Simulation summary

r²SCAN run on MgGe2O5 (P-1, triclinic) finished: specific heat (300 K) = 0.570 J/g·K
r²SCAN+rVV10 shifted to the HSE06 gap run on Rb2Ni3Se4 (Fmmm, orthorhombic) finished: refractive index extrapolated to infinite wavelength = 2.57, electronic dielectric constant = 6.61, RI at 589 nm = 3.01, long-wavelength birefringence = 0.109, birefringence value (Δn) at λ = 589 nm = 0.096, E_onset (direct absorption, α = 1/μm) = 2.20 eV
r²SCAN run on Ca2Pt4Ga3As (P-4m2, tetragonal) finished: bandwidth of hyperbolic dispersion = 0.00 eV, mean imaginary dielectric constant ε₂ due to interband transitions at wavelengths of 800 to 2500 nm = 51
r²SCAN+U run on KBaMnO4 (Pnma, orthorhombic) finished: average Bader charge of K = 0.86 e, average Bader charge of Ba = 1.64 e, average Bader charge of Mn = 1.93 e, average Bader charge of O = -1.11 e
r²SCAN run on Sc2TiAl3 (Imma, orthorhombic) finished: formation enthalpy = -0.40 eV atom⁻¹
HSE run on LiCO2 (P21/c) finished: calculated widest band gap in the vicinity of the Fermi level = 5.686 eV, calculated E_LUMO − E_HOMO = 5.686 eV
r²SCAN run on TiPd2Pt9 (P4/mmm, tetragonal) finished: formation enthalpy = -0.36 eV atom⁻¹
r²SCAN run on YbP5 (P21, monoclinic) finished: incompressibility = 56 GPa
r²SCAN run on Sc2Mg3Al3 (P-6m2) finished: absorptive part of the interband relative permittivity at 0.5 eV = 37, absorptive part of the interband relative permittivity at 0.75 eV = 39, absorptive part of the interband relative permittivity at 1 eV = 38, absorptive part of the interband relative permittivity at 1.25 eV = 35, absorptive part of the interband relative permittivity at 1.5 eV = 36, absorptive part of the interband relative permittivity at 2 eV = 24
r²SCAN shifted to the HSE06 gap+SOC run on Cs2KIF8 (I-4m2, tetragonal) finished: E_onset (direct absorption, α = 1/μm) = 4.98 eV, calculated E_onset − E_g = 0.01 eV, E_onset (direct absorption, α = 10/μm) = 4.98 eV, linear absorption coefficient (direct transitions, 589 nm) = 0.00 per μm, ideal solar conversion efficiency of a 0.5 micron thick PV cell without phonon-assisted absorption = 0.0 %
HSE run on SrAlRuO6 (P312) finished: calculated energy gap = 1.36 eV
GGA-PBEsol run on MgTaF6 (Fm-3m) finished: min. optical phonon freq. at Γ (imag. as negative) = 37.29 cm^-1
r²SCAN run on α-CuAlCl4 finished: n_o = 1.693, index of refraction for c-polarized light = 1.732
r²SCAN run on CrCoPt6 (P4/mmm, tetragonal) finished: mass per unit volume = 18.2 g cm⁻³
r²SCAN run on Ba2Rh2Sn2N (C2/m) finished: perceptual lightness L* = 71, redness (a*) = 3, yellowness (b*) = 4, C* = 5
r²SCAN run on Sr2MgGa3Ge4 (P-4m2, tetragonal) finished: real part of the relative permittivity at 633 nm = 9.8, imaginary relative permittivity (2nk) at 633 nm = 19
r²SCAN+rVV10 shifted to the HSE06 gap run on Ca3EuBr8 (R-3m, rhombohedral) finished: refractive index at 589 nm (E ⊥ c) = 1.79, refractive index n_c at 589 nm = 1.72
r²SCAN with HSE06 band edges run on YC2 in contact with ZnS(110) (remark: this method failed its lab check) finished: n-type barrier height = 1.14 eV, p-type barrier height = 2.22 eV
r²SCAN run on Ba7Ir6O19 (C2/m), (001) surface, ending in Ba over O finished: isotropic surface stress f (tensile positive) = 0.6 N/m
r²SCAN run on GaAl3SbAs3 (P3m1, trigonal) finished: elastic Debye temperature θ_D = 352.4 K
r²SCAN run on Heusler Pd2MnAl finished: elastic shear modulus = 41.1 GPa, Young's modulus = 113 GPa, Poisson's ratio (μ) = 0.38, mass per unit volume = 8.41 g cm⁻³, bulk modulus B = 155 GPa, A^U = 5.5
MACE-MPA-0 (machine-learned potential) run on SrScSb (I4/mmm, tetragonal) (remark: without LO-TO splitting) finished: highest-frequency Γ mode without LO–TO splitting = 158 cm^-1
GGA-PBEsol run on In4BiSe3 (I4/mmm, tetragonal) (remark: without LO-TO splitting) finished: highest-frequency Γ mode without LO–TO splitting = 151 cm^-1
r²SCAN+U run on LiGaMo4O8 (F-43m) finished: maximum on-site magnetic moment = 1.66 μ_B, net magnetization = 0.00 T, magnetic energy difference ΔE = E_other − E_FM (lowest-energy other order) = -260 meV per magnetic atom
r²SCAN run on CaNb3Se6 (P63/mcm, hexagonal) finished: incompressibility = 58 GPa
r²SCAN0 run on In6P4SbAs (Cm, monoclinic), -1.5% biaxial strain in the (010) plane finished: calculated energy gap = 1.48 eV
r²SCAN run on Sr2Rh3Ir (R-3m, rhombohedral) finished: formation enthalpy = -0.30 eV atom⁻¹
r²SCAN run on V6PtSi (Pm-3, cubic) finished: perceptual lightness L* = 85, redness (a*) = 1, yellowness (b*) = 4, C* = 4
r²SCAN+rVV10 run on matlockite-type BiOI finished: effective hole mass parallel to the ab plane = 0.51 m_e, c-axis hole effective mass = 8.5 m_e
HSE03 run on AlCoNiAg (Pmmm, orthorhombic) (remark: doubtful: it relaxed to a cell whose proportions differ from the given one's by over 8%) finished: volume per atom = 13.6 Å^3/atom
r²SCAN+rVV10 run on ZrTeS (C2/m, monoclinic) finished: energy cost of exfoliation per unit area (ΔE_exf) = 18.6 meV Å⁻², layer exfoliation energy (ΔE_exf) = 79 meV/atom, depth of the monolayer valence band maximum below the vacuum level = 5.18 eV
r²SCAN run on Ta4Rh5Ga (Pmmm, orthorhombic) finished: perceptual lightness L* = 79, redness (a*) = 1, yellowness (b*) = 1, C* = 1